Ca₂PbNpO₆ [No. 146] was studied in r2SCAN, where its electron m* (∥ c) equals 30 m₀. RbAuSe₂ [No. 127] was studied in r2SCAN+rVV10, where its electron eff. mass (ab plane) equals 2.9 m₀ and its electron m* (∥ c) equals 0.26 m₀. Pb₂EuSbO₆ [No. 148] was studied in r2SCAN, where its electron eff. mass (ab plane) equals 9.1 m₀ and its electron m* (∥ c) equals 4.2 m₀. Cs₃Ca₂Br₃Cl₄ [No. 71] was studied in r2SCAN+rVV10, where its effective electron mass in the b direction equals 0.43 m₀, its electron effective mass along a equals 0.43 m₀ and its electron m* (∥ c) equals 0.53 m₀.